Simulation summary

When CoPt (tetragonal, P4/mmm) is measured, the saturation moment per atom is 1.18 μB. When tetragonal CoPt in P4/nmm, #129 is calculated with DFT (r2SCAN), the magnetization M is 1.1 μB/atom.
We ran vdW-DF-cx on La2Sc2BiSb in I4mm and found that its volume per atom is 29 Å3/atom.
When amorphous Pb40Bi35Ga25 oxide is calculated with r2SCAN+rVV10 (remark: a learned potential made the glass), the density is 7.75 g/cm³.
When monoclinic BaGa2SnSe6 in C2/c, #15 is calculated with r2SCAN+rVV10 shifted to the HSE06 gap, the index of refraction for b-polarized light (589 nm) is 2.70, the real part of the refractive index for E ∥ c at 589 nm is 2.90 and the refractive index n at 589 nm for polarisation normal to (100) is 3.10.
We ran DFT (r2SCAN) on hexagonal La3Mg2Ag3 in P63/mcm, #193 and found that its reflectance at 450 nm is 53 %, its reflectance at 550 nm is 60 %, its reflectance at 633 nm is 66 % and its reflectance at 650 nm is 66 %.
We ran DFT (r2SCAN) on RhPSe in P213 and found that its volume per atom is 16 Å3/atom.
When orthorhombic Co3Ga2Ge2 in Immm, #71 is calculated with DFT (r2SCAN), the modulus of rigidity is 75.5 GPa, the Young's modulus (Y) is 195 GPa, the Poisson's ratio (μ) is 0.29, the density is 8.43 g/cm³, the inverse volume compressibility is 152 GPa and the universal elastic anisotropy index is 0.16.
We ran r2SCAN+rVV10 with HSE06 band edges on a missing As atom in monoclinic Ca6Bi2AsP in P21/c, #14 and found that its no. of unpaired electrons for defect charge +2 is 1 and its no. of unpaired electrons for defect charge +1 is 0.00.
We ran HSE06 + SOC on gamma-GeSe in P63mc and found that its intrinsic Seebeck coefficient at 300 K is -168 uV/K, its intrinsic Seebeck coefficient at 600 K is -114 uV/K and its intrinsic Seebeck coefficient at 900 K is -95 uV/K.
We ran DFT (r2SCAN) on tetragonal zinc tin phosphide in P-4m2, #115 (600 K) and found that its κL is 21 W/m·K, its lattice thermal conductivity κ_pure of isotopically pure material is 22 W/m·K, its polycrystalline lattice thermal conductivity (100 nm grain size) is 8.8 W/m·K, its lattice component of thermal diffusivity is 12 mm²/s, its volumetric heat capacity at constant volume is 1.78 MJ/(m³ K) and its heat-capacity-weighted anharmonic phonon linewidth as a percentage of frequency is 1.0.
We ran DFT (r2SCAN) on weberite-type Nd3NbO7 in Cmcm, #63 and found that its mean Bader atomic volume of neodymium is 16.5 Å^3, its mean Bader atomic volume of niobium is 8.8 Å^3 and its mean Bader atomic volume of oxygen is 14.2 Å^3.
When monoclinic RbPbVO4 in P21/m, #11 is calculated with DFT (r2SCAN), the effective mass of electrons is 4.80 m₀.
We ran r2SCAN, against HSE06's band edges on Rb on the Sr site in orthorhombic SrO3 in Aea2, #41 and found that its deepest defect level measured from the nearest band edge is 1.45 eV and its EA − EV of the dopant is 1.45 eV.
We ran r2SCAN+rVV10 on Rb3AcTh2Te6 in C2/m and found that its volume per atom is 39 Å3/atom.
When an orthorhombic LaMg4Co(101) slab in Pmma, #51 (La-terminated, with Mg beneath) is calculated with DFT (r2SCAN), the WF is 3.1 eV.
We ran rSCAN on tetragonal CaPt2AlSn in P4/nmm, #129 and found that its calculated band gap Eg is 0.0 eV.